compound & symmetry & system & functional & remark & result \\
\hline
In2Pd5Ni & P4/nmm, No. 129 & - & PBEsol+DMFT at 600 K with a fixed double counting & - & share of the density of states projected onto magnetic ions at the poorer gap edge in dynamical mean-field theory (0 if there is no gap or a wide band sets it) 0.00 % \\
Ga2AgAsSe2 & I-4m2, No. 119 & Ag-on-Ga antisite defect, at the allowed chemical potentials that minimize its formation energy & r2SCAN+rVV10 with HSE06 band edges & further charges may be stable & formation energy (EF = Eg/2) 1.27 eV \\